When TiPbO3 (P4mm) at ambient pressure is measured, a = 3.896 Å (perovskite cell, c/a 1.063). When TiPbO3 (macedonite, tetragonal, P4mm) at ambient pressure is measured, the density is 7.82 g/cm³ (natural mineral). When tetragonal perovskite TiPbO3 (at 20 GPa) is calculated with GGA-PBEsol, the lattice constant a is 3.806 Å, the density is 9.092 g/cm³, the mean distance to the nearest neighbour is 2.023 Å, the shortest distance from Pb to its first shell of neighbours is 2.610 Å, the longest distance from Pb to its first shell of neighbours is 2.692 Å and the change in volume is -12.05 %.
When CdHgTe2 (space group R3m) is calculated with GGA-PBEsol, the lattice constant a is 4.611 Å, the lattice constant c is 22.53 Å, the density is 6.824 g/cm³ and the mean distance to the nearest neighbour is 2.819 Å.
In experiments on Cd (hcp, P63/mmc) at ambient pressure, a = 2.979, c = 5.616 Å (polycrystal, 298 K, powder x-ray diffraction). In experiments on Cd (hexagonal, P63/mmc) at ambient pressure, the density is 8.65 g/cm³ (298 K). When hcp Cd (at 2 GPa) is calculated with r²SCAN, the lattice constant a is 2.941 Å, the lattice constant c is 5.667 Å, the density is 8.793 g/cm³, the mean distance to the nearest neighbour is 2.941 Å, the shortest distance from Cd to its first shell of neighbours is 2.941 Å and the longest distance from Cd to its first shell of neighbours is 3.303 Å.
Experiment gives Al (Fm-3m) at ambient pressure a = 4.05 Å. Experiment gives Al (cubic, Fm-3m) at ambient pressure a density of 2.7 g/cm³ (293 K). We ran GGA-PBEsol on fcc Al (at 20 GPa) and found that its lattice constant a is 3.798 Å, its density is 3.272 g/cm³, its mean distance to the nearest neighbour is 2.685 Å, its shortest distance from Al to its first shell of neighbours is 2.685 Å, its longest distance from Al to its first shell of neighbours is 2.685 Å and its change in volume is -15.33 %.